Simulation summary

CsHfCl₁₄ in P1, No. 1 was studied in r2SCAN+rVV10 shifted to the HSE06 gap, where its calculated onset above band gap equals 0.04 eV, its onset of direct absorption at 10 per μm equals 2.02 eV and its efficiency of an ideal solar cell 0.5 μm thick by direct absorption equals 28.3 %.
Sr₃Al₂PuO₉ in P3̄m1, No. 164 was studied in r2SCAN shifted to the HSE06 gap, where its calculated onset above band gap equals 0.19 eV, its onset of direct absorption at 10 per μm equals 3.52 eV, its direct absorption at 589 nm equals 0.00 per μm and its efficiency of an ideal solar cell 0.5 μm thick by direct absorption equals 11.3 %.
Within r2SCAN shifted to the HSE06 gap, TlTc(SO₄)₂ in R3̄, No. 148 is found to have a calculated onset above band gap of 0.08 eV, an onset of direct absorption at 10 per μm of 4.61 eV, a direct absorption at 589 nm of 0.00 per μm and an efficiency of an ideal solar cell 0.5 μm thick by direct absorption of 8.1 %.
Within r2SCAN shifted to the HSE06 gap, Cu2CdSiTe2S2 in C2 is found to have a calculated onset above band gap of 0.13 eV, an onset of direct absorption at 10 per μm of 2.67 eV, a direct absorption at 589 nm of 3.5 per μm and an efficiency of an ideal solar cell 0.5 μm thick by direct absorption of 25.7 %.
Within r2SCAN+rVV10 shifted to the HSE06 gap, K₂SmHoTe₄ in P2/m, No. 10 (remark: 4f levels left out) is found to have a calculated onset above band gap of 0.88 eV, an onset of direct absorption at 10 per μm of 2.86 eV, a direct absorption at 589 nm of 0.066 per μm and an efficiency of an ideal solar cell 0.5 μm thick by direct absorption of 7.3 %.
Na₂AgPaBr₈ in P2/m, No. 10 was studied in r2SCAN+rVV10 shifted to the HSE06 gap, where its calculated onset above band gap equals 0.29 eV, its onset of direct absorption at 10 per μm equals 3.27 eV, its direct absorption at 589 nm equals 0.046 per μm and its efficiency of an ideal solar cell 0.5 μm thick by direct absorption equals 13.7 %.
Within r2SCAN shifted to the HSE06 gap, RbSc₂InS₄ in P6̄m2, No. 187 is found to have a calculated onset above band gap of 1.07 eV, an onset of direct absorption at 10 per μm of 3.01 eV, a direct absorption at 589 nm of 0.00 per μm and an efficiency of an ideal solar cell 0.5 μm thick by direct absorption of 3.6 %.
RbNa2Ge2Br7 in Imm2 was studied in r2SCAN+rVV10 shifted to the HSE06 gap, where its calculated onset above band gap equals 0.00 eV, its onset of direct absorption at 10 per μm equals 2.54 eV and its efficiency of an ideal solar cell 0.5 μm thick by direct absorption equals 25.2 %.
imiterite (Ag₂HgS₂) in P2₁/c, No. 14 was studied in r2SCAN shifted to the HSE06 gap, where its calculated onset above band gap equals 0.24 eV, its onset of direct absorption at 10 per μm equals 2.87 eV, its direct absorption at 589 nm equals 3.3 per μm and its efficiency of an ideal solar cell 0.5 μm thick by direct absorption equals 23.7 %.
Within r2SCAN shifted to the HSE06 gap with spin–orbit coupling, Tl2PbHgO2 in P21/m is found to have a calculated onset above band gap of 0.77 eV, an onset of direct absorption at 10 per μm of 1.89 eV, a direct absorption at 589 nm of 12 per μm and an efficiency of an ideal solar cell 0.5 μm thick by direct absorption of 7.7 %.
KFePaO₅ in C2/c, No. 15 was studied in r2SCAN+U shifted to the HSE06 gap, where its calculated onset above band gap equals 0.10 eV, its onset of direct absorption at 10 per μm equals 1.94 eV, its direct absorption at 589 nm equals 16 per μm and its efficiency of an ideal solar cell 0.5 μm thick by direct absorption equals 25.9 %.
Within r2SCAN+rVV10 shifted to the HSE06 gap, Sr₆PtAs₂N in P2₁/c, No. 14 is found to have a calculated onset above band gap of 0.16 eV, an onset of direct absorption at 10 per μm of 0.92 eV, a direct absorption at 589 nm of 22 per μm and an efficiency of an ideal solar cell 0.5 μm thick by direct absorption of 2.3 %.
Within r2SCAN shifted to the HSE06 gap, CuGeON in Pmc21 is found to have a calculated onset above band gap of 0.85 eV, an onset of direct absorption at 10 per μm of 3.68 eV, a direct absorption at 589 nm of 0.00 per μm and an efficiency of an ideal solar cell 0.5 μm thick by direct absorption of 3.7 %.
Cs₂NbAtBr₅ in Fmm2, No. 42 was studied in r2SCAN+rVV10 shifted to the HSE06 gap, where its calculated onset above band gap equals 0.26 eV, its onset of direct absorption at 10 per μm equals 2.73 eV, its direct absorption at 589 nm equals 0.17 per μm and its efficiency of an ideal solar cell 0.5 μm thick by direct absorption equals 13.0 %.
Within r2SCAN shifted to the HSE06 gap, Ba₂PdIrO₆ in C2/m, No. 12 is found to have a calculated onset above band gap of 0.12 eV, an onset of direct absorption at 10 per μm of 1.82 eV, a direct absorption at 589 nm of 0.63 per μm and an efficiency of an ideal solar cell 0.5 μm thick by direct absorption of 21.7 %.
Na₂Pb₃S₄ in C2/m, No. 12 was studied in r2SCAN+rVV10 shifted to the HSE06 gap, where its calculated onset above band gap equals 0.15 eV, its onset of direct absorption at 10 per μm equals 2.76 eV, its direct absorption at 589 nm equals 0.00 per μm and its efficiency of an ideal solar cell 0.5 μm thick by direct absorption equals 17.6 %.
PdPoBr₂ in P2₁/m, No. 11 was studied in r2SCAN+rVV10 shifted to the HSE06 gap, where its calculated onset above band gap equals 0.54 eV, its onset of direct absorption at 10 per μm equals 1.60 eV, its direct absorption at 589 nm equals 35 per μm and its efficiency of an ideal solar cell 0.5 μm thick by direct absorption equals 17.0 %.
Within r2SCAN+U+rVV10 shifted to the HSE06 gap, K₂MnBr₄Cl₂ in I4/mmm, No. 139 is found to have a calculated onset above band gap of 0.32 eV, an onset of direct absorption at 10 per μm of 1.91 eV, a direct absorption at 589 nm of 23 per μm and an efficiency of an ideal solar cell 0.5 μm thick by direct absorption of 23.6 %.
MgPdPt₂O₆ in Cmmm, No. 65 was studied in r2SCAN shifted to the HSE06 gap, where its calculated onset above band gap equals 0.27 eV, its onset of direct absorption at 10 per μm equals 2.73 eV, its direct absorption at 589 nm equals 0.00 per μm and its efficiency of an ideal solar cell 0.5 μm thick by direct absorption equals 12.3 %.
Within r2SCAN shifted to the HSE06 gap, Sn₆SiO₈ in P6₃mc, No. 186 is found to have a calculated onset above band gap of 0.11 eV, an onset of direct absorption at 10 per μm of 3.22 eV, a direct absorption at 589 nm of 0.00 per μm and an efficiency of an ideal solar cell 0.5 μm thick by direct absorption of 9.0 %.
C₁₂H₁₆Br₂CuN₄O₂ in P1̄, No. 2 was studied in r2SCAN+rVV10 shifted to the HSE06 gap, where its calculated onset above band gap equals 0.08 eV, its onset of direct absorption at 10 per μm equals 4.22 eV, its direct absorption at 589 nm equals 0.00 per μm and its efficiency of an ideal solar cell 0.5 μm thick by direct absorption equals 5.7 %.
Within r2SCAN+rVV10 shifted to the HSE06 gap, TlBr₃ in R3̄, No. 148 is found to have a calculated onset above band gap of 0.13 eV, an onset of direct absorption at 10 per μm of 2.85 eV, a direct absorption at 589 nm of 0.00 per μm and an efficiency of an ideal solar cell 0.5 μm thick by direct absorption of 10.7 %.
Within r2SCAN shifted to the HSE06 gap, BaMgSn in P63/mmc is found to have a calculated onset above band gap of 0.42 eV, an onset of direct absorption at 10 per μm of 0.99 eV, a direct absorption at 589 nm of 42 per μm and an efficiency of an ideal solar cell 0.5 μm thick by direct absorption of 0.5 %.
AgSeO₄ in C2/c, No. 15 was studied in r2SCAN shifted to the HSE06 gap, where its calculated onset above band gap equals 1.06 eV, its onset of direct absorption at 10 per μm equals 3.19 eV, its direct absorption at 589 nm equals 0.00 per μm and its efficiency of an ideal solar cell 0.5 μm thick by direct absorption equals 2.9 %.